* Rb3TaTeSe3 (R3m): r²SCAN+rVV10 formation energy -1.23 eV per atom
* ScZr2N3 (P-3m1): r²SCAN average DOS within approximately ±0.2 eV of the Fermi level 0.258 states/eV per atom, arithmetic mean of the Voigt and Reuss shear moduli 168.0 GPa, VRH-averaged elastic modulus E 410.2 GPa, stiffness matrix element C11 463.9 GPa, stiffness matrix element C12 130.2 GPa, stiffness matrix element C13 141.5 GPa
* Sr3Te2S (I4/mmm), H interstitial (H_i): HSE06 (+/-) level relative to the valence band maximum 1.47 eV, (+/-) level's depth below the conduction band minimum 1.03 eV
* BaTe3O8 (C2/c), holes in the valence band: r²SCAN+SOC Seebeck coefficient α for a doping density of 1e+18/cm³ at 600 K 747 μV K⁻¹, Seebeck coefficient α for a doping density of 1e+19/cm³ at 600 K 548 μV K⁻¹, Seebeck coefficient α for a doping density of 1e+20/cm³ at 600 K 350 μV K⁻¹, Seebeck coefficient α for a doping density of 1e+21/cm³ at 600 K 156 μV K⁻¹
* Ca8Sn2Ge (C2/m): r²SCAN size of the spin moment per calcium atom with spin-orbit interaction included 0.14 μ_B, total spin mag. moment incl. SO coupling 3.80 μB per formula unit
* Zr2Co3Ge4 (Cmce): r²SCAN Zr 4d contribution to N(EF) in states per eV per Zr atom 0.71, Co 3d contribution to N(EF) in states per eV per Co atom 0.81, Ge 4s contribution to N(EF) in states per eV per Ge atom 0.016, Ge 4p contribution to N(EF) in states per eV per Ge atom 0.18
* Np2PuScP4 (P2/m): r²SCAN magnetization 0.32 T
* AgZn2AlSO3 (Cm): PBEsol formation energy -1.39 eV per atom